GaFeN2 (No. 122) by r2SCAN meta-GGA → conventional cell volume (Z = 4) 181.1 Å³
ordered K2.5Li0.5Sb (No. 166) by r2SCAN+D3(BJ) → unit cell volume (hexagonal axes) 878.5 Å³, number of atoms in the cell 24
BiSn5Mg6 (No. 71) by r2SCAN+D3(BJ) → unit cell volume (Z = 2) 563.3 Å³
zinc indium telluride (No. 121) by r2SCAN+rVV10 → unit cell volume (14 atoms) 470.0 Å³, volume per atom 33.57 Å³
GaNaSe2 (No. 140) by PET-OMat-S (machine-learned potential) → volume of the conventional unit cell 383.4 Å³, number of atoms in the cell 16
Cu8Sc3 (No. 12) by r2SCAN meta-GGA → unit cell volume 310.6 Å³, number of formula units Z 2
TlAlPAs (Pmm2) by r2SCAN meta-GGA → cell volume V (4 atoms) 99.73 Å³
BiSr4TeSBr (No. 119) by rVV10 → volume of the unit cell 558.7 Å³, number of formula units Z 2
CuHfSiAs (No. 129) by r2SCAN meta-GGA → cell volume V (8 atoms) 126.9 Å³
Y3AsS2 (No. 164) by optPBE-vdW → volume of the unit cell (6 atoms) 135.3 Å³
ScPmSiO5 (No. 2) by r2SCAN meta-GGA → volume of the unit cell (Z = 2) 200.2 Å³
zinc-blende gallium arsenide by r2SCAN+rVV10 → conventional cell volume (Z = 4) 180.0 Å³